Simulation summary

compound  space group  system  functional  result  measured
CdCl2 (cadmium dichloride)  R-3m  +3% biaxial strain in the (0001) plane  PBE+D3(BJ)  static k value 7.4  -
COS (carbonyl sulphide)  R3m  -  r2SCAN+D4  theoretical density 1.58 g/cm3; energy relative to competing phases 158 meV per atom  -
InGaS2  P63mc  -  PBE+D3(BJ)  average electron effective mass 0.16 m₀  -
SrAl4  I4/mmm  -  r2SCAN meta-GGA  theoretical density 2.92 g/cm3; cohesive energy 3.49 eV per atom; total density of states (TDOS) at EF 0.247 per eV per atom  density 2.948 g/cm³ (X-ray density)